As measured, LiYF4 (I41/a) has a bulk modulus of 81 GPa.
Task: estimate the r2SCAN+rVV10 result for LiYF4 (yttrium lithium fluoride) (I41/a).
Answer: bulk modulus 91 GPa

Task: estimate the r2SCAN+U result for Na3Fe(AsO4)(BO3) (P21/m).
Answer: mean Bader charge (Na) 0.89 e, mean Bader charge (Fe) 1.96 e, mean Bader charge (B) 2.39 e, mean Bader charge (As) 2.83 e and mean Bader charge (O) -1.41 e

Task: estimate the DFT (r2SCAN) result for La3ScAl2O9 (P-3m1).
Answer: quadrupole coupling size (Al) 0.414 MHz and highest NQR line (Al) 0.124 MHz

Task: estimate the vdW-DF-cx result for PbCdSTe (R3m).
Answer: volume 26.9 Å³/atom

Task: estimate the DFT (r2SCAN) result for SrMg2PtZn (I4mm).
Answer: shear modulus 22.8 GPa, Young's modulus 59.6 GPa, Poisson ratio 0.31, density 5.77 g/cm³, hydrostatic bulk modulus 50.7 GPa and universal anisotropy index 0.19

Q: What does GW (G₀W₀@r2SCAN) give for ZnTa2N4 (Fd-3m)?
A: The calculated band gap is 1.08 eV.

Task: estimate the HSE06 with spin–orbit coupling result for conduction electrons in Ba2YInTe5 (Cmc21).
Answer: highest power factor over relaxation time (300 K) 3.8 ×10¹⁰ W/(m K² s), highest power factor over relaxation time (600 K) 9.9 ×10¹⁰ W/(m K² s) and highest power factor over relaxation time (900 K) 16 ×10¹⁰ W/(m K² s)

Task: estimate the rev-vdW-DF2 result for Sn4S3Se (Amm2).
Answer: volume 24.8 Å³/atom

Task: estimate the r2SCAN+rVV10 result for InSCl (P21/c).
Answer: volume 24.5 Å³/atom

Task: estimate the DFT (r2SCAN) result for SrMg4Sc (F-43m) (+1.6% uniaxial strain along [110]).
Answer: density 2.338 g/cm³, mean distance to the nearest neighbour 3.205 Å, shortest distance from Sc to its first shell of neighbours 3.543 Å, longest distance from Sc to its first shell of neighbours 3.773 Å and mean transverse strain -0.345 %

Task: estimate the DFT (r2SCAN) result for LuInF6 (Fm-3m).
Answer: r2SCAN gap without the coupling 5.73 eV

Q: What does a dielectric-dependent hybrid with spin–orbit coupling give for PbHf0.5Sn0.5O3/Ba0.5Pb0.5SnO3 on NdScO3(001) (remark: this method failed a lab check: barrier for electrons)?
A: The electron barrier from the first layer into the second is -0.601 eV.

Task: estimate the r2SCAN+rVV10 result for Ba4BiSbO (I4mm) (at 300 K).
Answer: median free path (heat carriers) 17 nm, median speed (heat carriers) 1.6 km/s and median lifetime (heat carriers) 11 ps

Q: What does DFT (r2SCAN) give for TaRhGa (P-6m2)?
A: The field gradient Vzz (Ta) is -20.0 ×10²¹ V/m², the field gradient's asymmetry (Ta) is 0.00, the quadrupole coupling size (Ta) is 1536 MHz, the highest NQR line (Ta) is 329 MHz, the field gradient Vzz (Rh) is 3.98 ×10²¹ V/m² and the field gradient's asymmetry (Rh) is 0.00.

Task: estimate the r2SCAN+rVV10 with HSE06 band edges result for a Li-for-Ca substitution in rock-salt calcium selenide (Fm-3m) (remark: further charges may be stable).
Answer: transition level above valence band (0/-1) 0.32 eV and transition level below conduction band (0/-1) 2.65 eV

Q: What does DFT (r2SCAN) give for CsSb2F7 (C2/c)?
A: The electronic permittivity is 2.52, the ionic permittivity is 5.58, the refractive index is 1.59, the birefringence is 0.061, the reflectance below the gap is 0.052 and the electronic polarisability is 14.7 Å³ per formula unit.